DFT results

Cu2Ta2P3Cl3 in Amm2; GGA-PBE; unit-cell volume 363.4 Å³; number of atoms in the cell 20; volume per atom 18.17 Å³
Ta4ZnSnC2 in P-6m2; GGA-PBEsol; unit-cell volume (8 atoms) 117.7 Å³; volume per atom 14.72 Å³
Ca3Ta2O8 in R-3m; GGA-PBEsol; unit-cell volume (hexagonal axes, 39 atoms) 557.6 Å³
Rb3NiF7 in P4/mbm; r²SCAN+U; unit-cell volume 367.2 Å³; number of formula units Z 2; volume per atom 16.69 Å³
Al2O3 in R-3; CHGNet 0.3.0 (machine-learned potential); unit-cell volume (hexagonal axes) 276.2 Å³; number of atoms in the cell 30; volume per atom 9.208 Å³
SrHfO3 in R3m; RPBE; unit-cell volume (hexagonal axes) 220.9 Å³; number of formula units Z 3
HfZrCSi in Pmn2_1; PET-MAD-S 1.6 (machine-learned potential); unit-cell volume (Z = 2) 132.7 Å³; volume per atom 16.58 Å³
Zr2WGe2 in P4/mbm; r²SCAN+SOC; unit-cell volume (Z = 2) 177.7 Å³; volume per atom 17.77 Å³
anatase (TiO2); r²SCAN+D4; unit-cell volume (12 atoms) 135.8 Å³
MnCo4Ga5 in P4/mmm; MACE-MPA-0 (machine-learned potential); unit-cell volume (Z = 1) 123.2 Å³; volume per atom 12.32 Å³
Ba2SrAu3O6 in C2/m; r²SCAN+D3(BJ)-ATM; unit-cell volume 523.9 Å³; number of formula units Z 2
NbP in P63/mmc; GGA-PBEsol; unit-cell volume (8 atoms) 126.3 Å³
rock-salt TiN in Fm-3m; LAK; unit-cell volume (8 atoms) 78.32 Å³
8H hexagonal perovskite LiBa4Ta3O12; DFT-LDA; unit-cell volume (Z = 2) 531.2 Å³
Si3GeO8 in C2; GGA-PBEsol; unit-cell volume 354.7 Å³; number of formula units Z 2; volume per atom 14.78 Å³
zinc-blende InP; PET-MAD-S 1.6 (machine-learned potential); unit-cell volume (Z = 4) 205.7 Å³
B1 PbTe; vdW-DF3-opt2; unit-cell volume (8 atoms) 275.2 Å³
RbIn2NpI6 in R3; r²SCAN+rVV10; unit-cell volume (hexagonal axes, Z = 3) 1408 Å³; volume per atom 46.95 Å³
In3BP4 in P-4m2; GGA-PBEsol; unit-cell volume 170.6 Å³; number of formula units Z 1
Fe3Pt2Ni3 in R3m; r²SCAN; unit-cell volume (hexagonal axes, Z = 3) 302.7 Å³
SrNiZnAl2 in I4mm; PET-OMat-S (machine-learned potential); unit-cell volume (10 atoms) 194.6 Å³
RbLiZnSe2 in I-4m2; r²SCAN; unit-cell volume 243.7 Å³; number of atoms in the cell 10
PtIr2Cu3 in P-6m2; HSE; unit-cell volume 80.44 Å³; number of atoms in the cell 6; volume per atom 13.41 Å³
Sc3HgN in Pm-3m; r²SCAN; unit-cell volume (Z = 1) 86.55 Å³
Au3SbO6 in Cmmm; r²SCAN; unit-cell volume (Z = 2) 270.4 Å³; volume per atom 13.52 Å³
Mg2HfTiN4 in P1; HSE; unit-cell volume 250.3 Å³; number of formula units Z 3
ZrGeO4 in I4_1/a; r²SCAN+rVV10; unit-cell volume 250.3 Å³; number of atoms in the cell 24
PtNi3Cu2 in P-3m1; EAM (force field); unit-cell volume (12 atoms) 136.9 Å³
HPbSeCl in C2/m; rVV10; unit-cell volume (Z = 4) 400.8 Å³
Hf6SnC in R-3; GGA-PBEsol; unit-cell volume (hexagonal axes) 471.0 Å³; number of atoms in the cell 24
Fe2Co3Ni3 in P-4m2; MEAM (force field); unit-cell volume 90.31 Å³; number of formula units Z 1
InSnBi in R3m; r²SCAN+rVV10; unit-cell volume (hexagonal axes, Z = 3) 277.4 Å³; volume per atom 30.82 Å³